Crystal & Space group & Theory & Result & lab value \\
\hline
S₄Sc₂Zn thiospinel & - & DFT (r2SCAN) & electronic dielectric constant 6.84 & - \\
Mo₃O₉·H₂O & Cm & DFT (r2SCAN) & electronic dielectric constant 5.04 & - \\
cesium tetrafluorobromate & C2/m & hybrid DFT (HSE06) & electronic dielectric constant 2.23; wavenumber of the lowest optical phonon at the Γ point 40 cm⁻¹; highest zone-centre vibrational frequency including the LO shift 584 cm⁻¹ & - \\
LiSSe₆SiY₃ & P6₃ & DFT (r2SCAN) & electronic dielectric constant 7.54 & - \\
Ac2MgThO6 & P21/c & DFT (r2SCAN) & electronic dielectric constant 4.11; wavenumber of the lowest optical phonon at the Γ point 58 cm⁻¹; highest zone-centre vibrational frequency including the LO shift 610 cm⁻¹; mean polar phonon frequency 152 cm⁻¹ & - \\
glaserite-type thallium molybdate & P3̄m1 & DFT (r2SCAN) & electronic dielectric constant 4.41 & - \\
Ba₂CaF₈Pb & P4/mmm & DFT (r2SCAN) & electronic dielectric constant 2.49; wavenumber of the softest optical phonon 65 cm⁻¹; frequency of the highest phonon mode 369 cm⁻¹ & - \\
O₆TeTi₂ & P2₁ & DFT (r2SCAN) & electronic dielectric constant 5.67 & - \\
B₂Li₂O₆Ti & R3̄ & hybrid DFT (HSE06) & electronic dielectric constant 3.48; wavenumber of the lowest optical phonon at the Γ point 162 cm⁻¹; highest zone-centre vibrational frequency including the LO shift 1431 cm⁻¹ & - \\
CaLiN₂Y & P3m1 & DFT (r2SCAN) & electronic dielectric constant 5.67 & - \\
WOBr3 & P21/c & DFT (r2SCAN) & electronic dielectric constant 5.43; wavenumber of the softest optical phonon 17 cm⁻¹; highest zone-centre vibrational frequency including the LO shift 772 cm⁻¹; maximum principal-axis Born charge Z* for W 10.33 e; greatest of the three principal refractive indices 2.60 & - \\
LiIn2Se3I & Cm & DFT (r2SCAN) & electronic dielectric constant 5.48 & - \\
BrH₂ISr₂ & P4mm & DFT (r2SCAN) & electronic dielectric constant 3.86 & - \\
KTe₂Tl & I4/mcm & DFT (r2SCAN) & electronic dielectric constant 10.18 & - \\
ferroelectric lithium niobate & - & DFT (r2SCAN) & electronic dielectric constant 4.90; wavenumber of the softest optical phonon 156 cm⁻¹; highest zone-centre vibrational frequency including the LO shift 889 cm⁻¹; inverse effective dielectric constant (1/ε∞ − 1/ε_0) 0.175 & electronic permittivity 4.5 (single crystal, at 1060 nm, square of refractive index at 1.06 um) \\
C₄CaN₄Se₄Zn & P1̄ & DFT (r2SCAN) & electronic dielectric constant 3.42; wavenumber of the lowest optical phonon at the Γ point -45 cm⁻¹; highest zone-centre vibrational frequency including the LO shift 2203 cm⁻¹ & - \\